DFT results

DFT-HSE06 predicts that orthorhombic Ba4CuPdSi6 in #42 has a DOS near E_F (about ±0.4 eV) of 0.369 states/eV per atom.

BLYP predicts that tetragonal Ru12Al2Ge in #87 (remark: doubtful: the average over energy may be far from the value at the Fermi level itself, and can even change the other way) has a DOS near E_F (about ±0.4 eV) of 1.161 states/eV per atom.

GAM gives monoclinic Ba3Sr3SnPb2Ge3 in #5 a DOS near E_F (about ±0.4 eV) of 0.639 states/eV per atom.

DFT-r2SCAN predicts that TiPdGe in Pnma has a DOS near E_F (about ±0.4 eV) of 0.414 states/eV per atom, a G_Hill of 75.87 GPa, a Hill Young's modulus E_H of 197.4 GPa, a VRH Poisson's ratio of 0.301, a longitudinal wave velocity of the polycrystalline aggregate of 5.734 km s⁻¹ and a polycrystalline transverse sound velocity of 3.059 km s⁻¹.

DFT-r2SCAN gives orthorhombic CrFePd8Au2 in #69 (remark: not the ground state) a DOS near E_F (about ±0.4 eV) of 0.902 states/eV per atom, a spin polarization P close to the Fermi level of 7.68 %, an ω_max(Γ) of the simulation cell of 237.9 cm^-1, a highest spin magnetic moment among all atomic sites of 3.591 Bohr magnetons and an enthalpy of mixing ΔH_mix from the Pmmm end members FePd4Au and CrPd4Au of 7.793 meV atom⁻¹.

r2SCAN+SOC predicts that a neutral iridium monovacancy (V_Ir) in tetragonal Nb3Ru7Ir2 in #115 (calculated in a cell of 48 atoms) (remark: doubtful: the average over energy may be far from the value at the Fermi level itself, and can even change the other way) has a DOS near E_F (about ±0.4 eV) of 0.960 states/eV per atom.

DFT-PBEsol gives a neutral gold monovacancy (V_Au) in monoclinic Zr2AuC in #11 (calculated in a cell of 32 atoms) a DOS near E_F (about ±0.4 eV) of 0.599 states/eV per atom.

DFT-HSE06 gives zinc-site indium (In_Zn) in orthorhombic Ba4Au3Zn in #25 (substituted fraction x = 1/4) a DOS near E_F (about ±0.4 eV) of 0.627 states/eV per atom.

rMS-RPBEl predicts that hexagonal Ti2Nb3Ge3 in #193 has a DOS near E_F (about ±0.4 eV) of 0.863 states/eV per atom.

DFT-r2SCAN gives cubic La3YO in #221 a DOS near E_F (about ±0.4 eV) of 0.927 states/eV per atom, an ω_max(Γ) of the simulation cell of 262.7 cm^-1 and an enthalpy of mixing ΔH_mix from the Pm-3m end members La4O and Y4O of -38.82 meV atom⁻¹.

SOGGA predicts that triclinic SrAgI5Br in #1 has a DOS near E_F (about ±0.4 eV) of 0.389 states/eV per atom and an enthalpy of mixing ΔH_mix from the P-1 end members SrAgBr6 and SrAgI6 of 12.07 meV atom⁻¹.

DFT-r2SCAN predicts that Sc2TeS in R3m has a DOS near E_F (about ±0.4 eV) of 0.354 states/eV per atom.